DFT results

C16H24CoN6O12 (P-1) by r2SCAN+rVV10 shifted to the HSE06 gap => photon energy at which the direct absorption coefficient reaches 1 μm⁻¹ 3.91 eV, calculated E_onset − Eg 0.09 eV, photon energy at which the direct absorption coefficient reaches 10 μm⁻¹ 5.46 eV, α at 589 nm (direct transitions only) 0.00 per μm, η_max of an ideal 0.5 μm thick solar cell (direct transitions only) 0.1 %
Mg6Bi2AsN (Fm-3m) by HSE06 with spin–orbit coupling => intrinsic electrical conductivity divided by the relaxation time at 300 K 0.00050 ×10¹⁸ per Ω m s, intrinsic electrical conductivity divided by the relaxation time at 600 K 0.052 ×10¹⁸ per Ω m s, intrinsic electrical conductivity divided by the relaxation time at 900 K 0.33 ×10¹⁸ per Ω m s